Calculated properties

- cesium sodium tungsten oxide Cs3NaW2O8 (P-3m1): r2SCAN Cs 5p orbital occupancy per atom 5.9, mean energy of the filled cesium 5p states measured from the valence band edge -5.77 eV, W 5d orbital occupancy per atom 3.2, mean energy of the filled tungsten 5d states measured from the valence band edge -2.83 eV, O 2p orbital occupancy per atom 4.9, mean energy of the filled oxygen 2p states measured from the valence band edge -1.34 eV
- ScSnSe3 (Cmc21): HSE06 + spin-orbit coupling intrinsic S at T = 300 K (DOS scattering model) -3 μV K⁻¹, intrinsic S at T = 600 K (DOS scattering model) -5 μV K⁻¹, intrinsic S at T = 900 K (DOS scattering model) -7 μV K⁻¹
- MnPt6In intermetallic (Fm-3m): r2SCAN (remark: metallic, and in good metals electrons carry most of the heat) bulk modulus divided by modulus of rigidity 3.01, longitudinal acoustic velocity 4.22 km s⁻¹, transverse sound velocity 2.03 km s⁻¹, mean sound velocity v_m 2.28 km s⁻¹, Θ_D 271 K, κ_min 0.74 W/(m K)
- strontium plutonium nitride SrPuN2 (R-3m): r2SCAN electron effective mass m* 0.79 m0
- HfCu2 (P6/mmm), +0.75% biaxial strain in the (0001) plane: HSE06 lowest zone-center optical phonon frequency (negative if imaginary) 111.5 1/cm
- FeNiAu2 intermetallic (P4mm): r2SCAN optical absorption per unit volume of a small spherical particle in water between 400 and 700 nm 19 μm²/μm³, optical absorption per unit volume of a small spherical particle in water between 700 and 1350 nm 4.3 μm²/μm³
- Ni7SbP2 (I4/mmm): r2SCAN interband imaginary permittivity ε″ at 3 eV 10, interband imaginary permittivity ε″ at 5 eV 6.7
- cobalt rhodium antimonide CoRhSb6 (C2/m): r2SCAN E above hull 5 meV per atom, E_coh 3.47 eV atom⁻¹, ρ_calc 7.64 g cm⁻³, formation energy per atom including spin-orbit coupling -0.283 eV atom⁻¹